Computed values

At the MACE-MPA-0 (machine-learned potential) level, cubic Cu₃Mo₄YO₁₂ [Im-3, #204] shows a unit-cell volume (Z = 2) of 459.3 Å³.
According to r²SCAN+rVV10, rhombohedral Rb₄PoS [R-3m, #166] has a unit-cell volume (hexagonal axes) of 821.3 Å³ and a number of atoms in the cell of 18.
According to DFT (r2SCAN), tetragonal RhIr₂ [I4/mmm, #139] has a unit-cell volume of 84.75 Å³ and a number of atoms in the cell of 6.
According to DFT (r2SCAN), orthorhombic In₂CdCu₂Se₅ [C222₁, #20] has a unit-cell volume of 1015 Å³ and a number of formula units Z of 4.
According to DFT (r2SCAN), cubic PbAu₃ [Fm-3m, #225] has a unit-cell volume (16 atoms) of 326.8 Å³.
According to DFT (PBE), zinc-blende InSb [F-43m] has a unit-cell volume of 292.4 Å³, a number of atoms in the cell of 8 and a volume per atom of 36.55 Å³.
According to rVV10, monoclinic MgB₂F₈ [C2/m, #12] has a unit-cell volume (Z = 2) of 255.0 Å³.
At the DFT (PBE) level, tetragonal TiCuNaN₂ [P-4m2, #115] shows a unit-cell volume (5 atoms) of 71.13 Å³.
At the TM level, tetragonal AgRuZrMg [P4mm, #99] shows a unit-cell volume (4 atoms) of 70.56 Å³.
At the DFT (r2SCAN) level, monoclinic RhSr₃O₅ [C2/c, #15] shows a unit-cell volume of 524.2 Å³, a number of atoms in the cell of 36 and a volume per atom of 14.56 Å³.
At the DFT (r2SCAN) level, orthorhombic ZrSc₂N₂ [Immm, #71] shows a unit-cell volume (Z = 2) of 141.9 Å³.
According to r²SCAN+rVV10, cubic Hf₃N₄ [I-43d, #220] has a unit-cell volume of 424.8 Å³, a number of atoms in the cell of 28 and a volume per atom of 15.17 Å³.
According to DFT (PBEsol), tetragonal Ni₂PdCu₅ [I4/mmm, #139] has a unit-cell volume of 183.8 Å³, a number of atoms in the cell of 16 and a volume per atom of 11.49 Å³.
According to r²SCAN+rVV10, cubic BiNaTe₂ [Fd-3m, #227] has a unit-cell volume of 2056 Å³ and a number of formula units Z of 16.
According to DFT (r2SCAN), hcp Pt [P6₃/mmc, #194] has a unit-cell volume (2 atoms) of 31.05 Å³.
At the r²SCAN+SOC level, tetragonal SnCd₄Se₅ [I4/mmm, #139] shows a unit-cell volume (Z = 2) of 474.9 Å³ and a volume per atom of 23.74 Å³.